{"compound": "thallium tin sulfide (Tl₂Sn₂S₃)", "space_group": "C2/c, no. 15", "method": "r2SCAN+rVV10", "energy above the hull (EAH) [meV per atom]": 0.0, "cohesive energy E_c [eV per atom]": 3.47, "mass density [g cm⁻³]": 6.44, "formation energy per atom including spin-orbit coupling [eV per atom]": -0.445, "experimental value": "Tl2Sn2S3 (monoclinic): density 6.55 g/cm³ (X-ray)"}
{"compound": "SrMnAsF", "space_group": "P4/nmm", "system": "(114) surface, ending in As over Sr, from the bulk band edges", "method": "hybrid DFT (HSE06)", "E_vac − E_VBM [eV]": 3.99}